First-principles data

[r²SCAN+U shifted to the HSE06 gap] UOCl2 [Pbam]: calculated optical absorption onset relative to E_g = 0.10 eV, absorption threshold for vertical transitions at α = 10 μm⁻¹ = 4.76 eV, optical absorption coefficient for vertical transitions at a wavelength of 589 nm = 0.00 per μm, ideal solar cell efficiency for a 0.5 μm thick absorber with direct absorption only = 6.6 %
[r2SCAN] Y3BeBS7 [P6_3]: ρ = 3.54 g/cm³, formation energy ΔE_cp relative to the most competing phases = 38 meV per atom, energy of cohesion = 5.36 eV/atom
[r2SCAN] amorphous TaYO4 on GaSb (remark: a learned potential made the glass; this method failed its lab check): density of the dielectric = 6.546 g/cm³, electronic contribution to the insulator's dielectric constant = 3.909
[r²SCAN+D3(BJ)] SnSe5 [C2/m], aluminum replacing tin (Al(Sn)), 1 in every 6 substituted: substitutional energy = -0.5 eV
[r2SCAN] V2Fe3Pt3 [Pmmm]: stiffness coefficient c11 = 274 GPa, stiffness coefficient c12 = 148 GPa, stiffness coefficient c13 = 134 GPa, stiffness coefficient c22 = 277 GPa, stiffness coefficient c23 = 158 GPa, stiffness coefficient c33 = 277 GPa
[r2SCAN] CsRbK4I6 [C2/m]: cell volume per atom = 48 Å³ per atom
[r²SCAN + spin-orbit coupling] CaCd2As2 [P-3m1], electrons (remark: The undoped crystal's own electrons and holes change the coefficient by 10 μV/K or more up to 10¹⁸ per cm³ at 900 K, and the second set's often at heavier doping and lower temperature too. Those values hang on the gap, and on giving electrons and holes the same relaxation time. r2SCAN usually makes a gap too narrow. HSE06 gives these bands a gap of 0.87 eV): max. power factor/τ (T = 300 K) = 3.0 ×10¹⁰ W/(m K² s), max. power factor/τ (T = 600 K) = 11 ×10¹⁰ W/(m K² s), max. power factor/τ (T = 900 K) = 31 ×10¹⁰ W/(m K² s)
[r2SCAN] YRu2 [Fd-3m]: principal component of the electric field gradient at the yttrium site = 0.00 ×10²¹ V/m², principal component of the electric field gradient at the ruthenium site = -1.99 ×10²¹ V/m², ruthenium electric field gradient (EFG) asymmetry parameter = 0.00, magnitude of C_Q(Ru) = 22.1 MHz, highest pure quadrupole resonance frequency of ruthenium = 6.64 MHz
[r2SCAN] ordered Ta0.5Nb0.5Mo7 [Cmmm]: volume-normalized absorption cross section of a small nanosphere in water (400–700 nm) = 9.4 μm²/μm³, volume-normalized absorption cross section of a small nanosphere in water (700–1350 nm) = 4.1 μm²/μm³
[r2SCAN] Sr4AgIn12 [Im-3m]: imaginary part of the dielectric constant due to interband transitions at 3 eV = 7.0, imaginary part of the dielectric constant due to interband transitions at 5 eV = 5.2
[r2SCAN] Ag4P3Se4 [P-1]: bulk modulus = 30 GPa
[r2SCAN] MgMoRh2 [P4/mmm]: bare Drude plasma energy = 6.37 eV, minimum unscreened ħω_p over polarizations = 6.24 eV, ħω of the lowest plasmon = 10.91 eV, localized surface plasmon resonance quality factor −ε_1/ε_2 at 633 nm = 0.07, α_s (opaque sample) = 34 %, VLT (10 nm film) = 14 %